First-principles data

compound, symmetry, functional, remark, result
RuRh2PtAl4, P4/mmm, DFT (r2SCAN), -, mean atomic volume 13.4 Å³/atom
N2 Nb1 Ti1, "P-6m2, no. 187", MACE-MPA-0 (machine-learned potential), without LO-TO splitting, maximum zone-center phonon frequency (no LO-TO splitting) 559 cm⁻¹
Li2 N5 Nb1 Ti3, "P3m1, no. 156", "a learned potential, on a structure that the potential relaxed and DFT didn't", -, "volume of the MLFF-optimized structure without DFT optimization 9.26 Å³/atom; ΔEf with both energy and relaxation from an ML potential instead of DFT -1.376 eV/atom; energy relative to competing phases from a machine-learning potential, on a geometry optimized with the potential but not with DFT 59 meV per atom"
Li3 N1, "Pm-3n, no. 223", DFT (r2SCAN), -, net spin moment 0.00 μB per atom
Au2 In3 Na3 Pt1, "P-62m, no. 189", DFT (PBE), -, net spin moment 0.00 μB per atom
Co1 Cr4 Ga1 Ge2, "I4/mcm, no. 140", DFT (r2SCAN), the magnetic order is undecided, net spin moment 0.22 μB per atom
B1 H1 Ti1, "R-3m, no. 166", DFT (r2SCAN), -, net spin moment 0.00 μB per atom
Li2ZnGe, P63/mmc, PBEsol with the coupling to phonons, -, electronic heat capacity coefficient γel 1.05 mJ/(mol K²)